DFT results

monoclinic Ca2Ir2Si in C2/c by r2SCAN -> volume of the conventional unit cell (20 atoms) 403.6 Å³
LaNi in Cmcm by r²SCANh -> volume of the unit cell 182.4 Å³, number of atoms in the cell 8
NaOH in R3m by AM05 -> unit cell volume (hexagonal axes) 90.81 Å³, number of formula units Z 3
1T-ZrS2 in P-3m1 by LDA -> conventional cell volume (Z = 1) 62.96 Å³